With r2SCAN+rVV10 with HSE06 band edges, we obtain for a Ni substitutional on Ga (NiGa) in Ga$_{2}$TeS$_{2}$ in I4$_{1}$md a zero phonon line (electron capture at charge 0) of 2.19 eV, a relaxation energy (electron capture at charge 0) of 0.25 eV, a mean phonon energy (electron capture at charge 0) of 30 meV, a lower bound on the Huang Rhys factor (electron capture at charge 0) of 8.5, a classical barrier to nonradiative capture (electron capture at charge 0) of 3.70 eV and an emission peak if radiative (electron capture at charge 0) of 1.94 eV. With r2SCAN with HSE06 band edges, we obtain for a Cl substitutional on F (ClF) in K$_{2}$GeF$_{6}$ in P-3m1 (remark: further charges may be stable) a zero phonon line (electron capture at charge +1) of 6.88 eV, a relaxation energy (electron capture at charge +1) of 2.06 eV, a mean phonon energy (electron capture at charge +1) of 45 meV, a lower bound on the Huang Rhys factor (electron capture at charge +1) of 45.6, a classical barrier to nonradiative capture (electron capture at charge +1) of 2.81 eV and an emission peak if radiative (electron capture at charge +1) of 4.82 eV. With r2SCAN+rVV10 with HSE06 band edges, we obtain for a Mg antisite on the Y site (MgY) in Y$_{2}$MgSe$_{4}$ spinel (remark: further charges may be stable) a zero phonon line (electron capture at charge 0) of 1.74 eV, a relaxation energy (electron capture at charge 0) of 0.61 eV, a mean phonon energy (electron capture at charge 0) of 21 meV, a lower bound on the Huang Rhys factor (electron capture at charge 0) of 29.2, a classical barrier to nonradiative capture (electron capture at charge 0) of 0.52 eV and an emission peak if radiative (electron capture at charge 0) of 1.13 eV. With r2SCAN+rVV10 with HSE06 band edges, we obtain for Ho substituting for Ag in AgZnGaTe3 in Cm (remark: further charges may be stable) a zero phonon line (hole capture at charge 0) of 0.60 eV, a relaxation energy (hole capture at charge 0) of 0.59 eV, a mean phonon energy (hole capture at charge 0) of 9 meV, a lower bound on the Huang Rhys factor (hole capture at charge 0) of 64.9 and a classical barrier to nonradiative capture (hole capture at charge 0) of 0.00 eV. Calculations on Au on Sr's site in SrAu2S2 in I41/amd with r2SCAN+rVV10 with HSE06 band edges yield a zero phonon line (electron capture at charge +1) of 1.48 eV, a relaxation energy (electron capture at charge +1) of 0.78 eV, an emission peak if radiative (electron capture at charge +1) of 0.70 eV and an emission width at 300 K (electron capture at charge +1) of 0.48 eV. Calculations on a Si interstitial (Si$_{\mathrm{i}}$) in Mg$_{2}$SiO$_{4}$ in P-3m1 with r2SCAN with HSE06 band edges (remark: further charges may be stable) yield a zero phonon line (hole capture at charge +1) of 4.65 eV, a relaxation energy (hole capture at charge +1) of 2.47 eV, an emission peak if radiative (hole capture at charge +1) of 2.18 eV and an emission width at 300 K (hole capture at charge +1) of 0.93 eV. Calculations on the Se vacancy (VSe) in CdZnSe$_{2}$ in Cm (site 2a: 0.93 0 0.32) with r2SCAN+rVV10 with HSE06 band edges (remark: further charges may be stable) yield a zero phonon line (electron capture at charge +1) of 1.12 eV, a relaxation energy (electron capture at charge +1) of 1.06 eV, a mean phonon energy (electron capture at charge +1) of 8 meV, a lower bound on the Huang Rhys factor (electron capture at charge +1) of 131.6 and a classical barrier to nonradiative capture (electron capture at charge +1) of 0.00 eV. Calculations on a F substitutional on O (FO) in orthorhombic Bi$_{2}$SiO$_{5}$ in Cmc2$_{1}$ (at (0.25, 0.49, 0.22) on the 8b Wyckoff position) with r2SCAN with HSE06 band edges yield a zero phonon line (hole capture at charge 0) of 3.59 eV, a relaxation energy (hole capture at charge 0) of 1.32 eV, a mean phonon energy (hole capture at charge 0) of 42 meV, a lower bound on the Huang Rhys factor (hole capture at charge 0) of 31.8, a classical barrier to nonradiative capture (hole capture at charge 0) of 0.98 eV and an emission peak if radiative (hole capture at charge 0) of 2.27 eV.